Computed values

NaCrO2 (C2/m) was studied in MACE-MPA-0 (machine-learned potential), where its unit cell volume equals 87.04 Å³, its number of formula units Z equals 2 and its volume per atom equals 10.88 Å³.

the titanium oxide Ti₈O₁₃ (#148) was studied in r2SCAN+U, where its unit cell volume (hexagonal axes) equals 759.2 Å³ and its number of atoms in the cell equals 63.